r2SCAN with HSE06 band edges run on Al4GeO8 [C2/m], Al-on-Ge antisite defect (Al_{Ge}) (remark: further charges may be stable) finished: luminescence band width at 300 K for capture of an electron by the defect with charge 0 = 0.81 eV
r2SCAN meta-GGA run on Cu6AuZn2 [C2/m] finished: stiffness matrix element C44 = 77.7 GPa, stiffness matrix element C55 = 40.3 GPa, stiffness matrix element C66 = 71.0 GPa, stiffness matrix element C15 = 20.4 GPa, stiffness matrix element C25 = 1.2 GPa, stiffness matrix element C35 = -20.7 GPa